Calculated properties

compound & symmetry & functional & remark & total spin moment per formula unit [μB] \\
\hline
Ca$_{4}$MnHgO$_{6}$ & #12 & r2SCAN+rVV10 & another spin order may be lower & 5.00 \\
AuSi$_{29}$N$_{40}$ & #6 & r2SCAN & - & 3.00 \\
La$_{12}$Co$_{6}$Pb & #204 & r2SCAN & - & 0.53 \\
Sr$_{3}$NiC$_{6}$ & #176 & r2SCAN & - & 0.00 \\